Calculated properties

amorphous Zr90Ti10 oxide was studied in r2SCAN+rVV10 (remark: a learned potential made the glass), where its phonon contribution to the entropy at 300 K equals 2.20 k_B per atom and its ZPVE equals 69.2 meV/atom.
Within DFT (r2SCAN), the La-Rh-Pt-Ga compound La2RhPt4Ga3 (space group P-4m2, no. 115) is found to have an E above hull of 81 meV/atom, a cohesion energy of 5.42 eV per atom, a total DOS at the Fermi energy of 0.68 per eV per atom, a bare linear specific-heat coefficient γ_b of 15.9 mJ/(mol K²), a calculated density of 11.84 g cm⁻³ and a formation energy with SOC of -0.945 eV per atom.
the cesium silver fluoride Cs2AgF4 (space group Cmce, no. 64) was studied in DFT (r2SCAN), where its heat capacity at 50 K and constant volume equals 72.1 J/(mol K), its heat capacity at 100 K and constant volume equals 118.3 J/(mol K), its heat capacity at 200 K and constant volume equals 152.6 J/(mol K), its heat capacity at 298 K and constant volume equals 163.1 J/(mol K), its heat capacity at 600 K and constant volume equals 171.5 J/(mol K) and its heat capacity at 1000 K and constant volume equals 173.6 J/(mol K).
Within DFT (r2SCAN), the lithium neptunium vanadium selenide Li4Np3VSe8 (space group R-3m, no. 166) is found to have an E above hull of 22 meV/atom, a cohesion energy of 4.36 eV per atom, a total DOS at the Fermi energy of 0.20 per eV per atom, a bare linear specific-heat coefficient γ_b of 7.7 mJ/(mol K²), a calculated density of 6.41 g cm⁻³ and a formation energy with SOC of -1.567 eV per atom.
La4Y5 (space group I4/mmm) was studied in DFT (r2SCAN), where its E above hull equals 39 meV/atom, its cohesion energy equals 4.00 eV per atom, its total DOS at the Fermi energy equals 0.98 per eV per atom, its bare linear specific-heat coefficient γ_b equals 20.79 mJ/(mol K²) and its calculated density equals 5.16 g cm⁻³.
Within r2SCAN+rVV10, K2CuCrSe4 (space group Fddd) is found to have an E above hull of 77 meV/atom, a cohesion energy of 3.41 eV per atom, a total DOS at the Fermi energy of 0.41 per eV per atom, a bare linear specific-heat coefficient γ_b of 7.68 mJ/(mol K²) and a calculated density of 4.03 g cm⁻³.
the ruthenium nickel gallium silicide RuNiGaSi (space group Pmmm, no. 47) was studied in PBEsol+DMFT, where its Sommerfeld constant equals 5.352 mJ/(mol K²).
the magnesium iridium silicide Mg5Ir6Si (space group Immm, no. 71) was studied in DFT (r2SCAN), where its E above hull equals 31 meV/atom, its cohesion energy equals 5.14 eV per atom, its total DOS at the Fermi energy equals 0.39 per eV per atom, its bare linear specific-heat coefficient γ_b equals 10.9 mJ/(mol K²), its calculated density equals 12.62 g cm⁻³ and its formation energy with SOC equals -0.447 eV per atom.